First-principles data

crystal, space group, method, result
CuCsF6, R-3, PET-MAD-S 1.6 (machine-learned potential), "conventional cell volume (hexagonal axes, Z = 3) 401.7 Å³"
alpha-AgGaO2, R-3m, r2SCAN+D4, conventional cell volume (hexagonal axes) 142.1 Å³; number of formula units Z 3; volume per atom 11.84 Å³
ordered Sn0.25Ge0.25Si0.5Se2, Imm2, GGA-PBEsol, conventional cell volume (24 atoms) 557.6 Å³
CdAg2GeS3Te, Cm, GGA-PBEsol, conventional cell volume (Z = 2) 385.4 Å³; volume per atom 24.09 Å³
FeO, Fm-3m, PBE+U, conventional cell volume (Z = 4) 84.24 Å³; volume per atom 10.53 Å³
UWO6, R-3, r2SCANh, conventional cell volume (hexagonal axes) 352.6 Å³; number of formula units Z 3
In4CdSb4Te, P1, r2SCAN+rVV10, conventional cell volume 348.2 Å³; number of atoms in the cell 10
Pb3Ge2Si, P3m1, PBEsol+D3(BJ), conventional cell volume (6 atoms) 182.3 Å³; volume per atom 30.39 Å³